Calculated properties

Formula  Space group  Theory  Result
S₃TeTi₂  P3m1, trigonal  LDA  conventional cell volume 117.7 Å³; number of formula units Z 1
N₇Sc₆Y  I4/mmm, tetragonal  r²SCAN  unit cell volume (28 atoms) 333.3 Å³; volume per atom 11.90 Å³
lanthanum copper oxyselenide (LaCuOSe)  P4/nmm, tetragonal  GGA-PBE  cell volume 147.0 Å³; number of formula units Z 2; volume per atom 18.37 Å³
Ba2ZrPbO6  P4/mmm  MACE-MPA-0 (machine-learned potential)  cell volume (Z = 1) 159.1 Å³
MgPb₂S₅Zn₂  R3m, rhombohedral  HSE06  unit-cell volume (hexagonal axes) 611.2 Å³; number of atoms in the cell 30
IrSi₂TaZr  F222, orthorhombic  r²SCAN  cell volume V 332.5 Å³; number of atoms in the cell 20
Cs3F2Cl  P-3m1  HSE06  cell volume V (Z = 1) 194.2 Å³
alpha-lithium nitride  -  r²SCAN  cell volume V 43.64 Å³; number of atoms in the cell 4; volume per atom 10.91 Å³